Calculated properties

La2OSe2 (space group Pnma), (001) surface, top layer Se, then La, La, O, Se and Se; r2SCAN+rVV10; filled surface-state level above Ev: 0.16 eV; mean tensile surface stress (τ11 + τ22)/2: -0.3 N/m